r²SCAN shifted to the HSE06 gap gives Nd2MgSnO6 in P21/c a refractive index at long wavelengths of 1.97, an electronic permittivity of 3.88, a refractive index at 589 nm of 2.00, a birefringence at long wavelengths of 0.041, a birefringence at 589 nm of 0.044 and a Abbe number of 45. r²SCAN shifted to the HSE06 gap gives ordered Sr0.75Ca0.25HfO3 in Pm a refractive index at long wavelengths of 1.95, an electronic permittivity of 3.82, a refractive index at 589 nm of 1.99, a birefringence at long wavelengths of 0.012, a birefringence at 589 nm of 0.013 and a Abbe number of 45.